Simulation summary

Compound, Space group, Method, Remark, Result
MgBaSbH, P4/nmm, SevenNet-0 (machine-learned potential), -, volume of the unit cell 210.6 Å³; number of formula units Z 2
ScCl3, R-3, PET-OMat-S+D3(BJ) (machine-learned potential), -, "unit cell volume (hexagonal axes, Z = 6) 618.3 Å³"
Mn2NbGe, Ama2, r2SCAN, "doubtful: a missing or small moment may come from starting with too little spin, or none", unit cell volume 209.3 Å³; number of atoms in the cell 16; volume per atom 13.08 Å³
HfSiGe2, P3m1, PBE, -, unit cell volume 302.9 Å³; number of formula units Z 3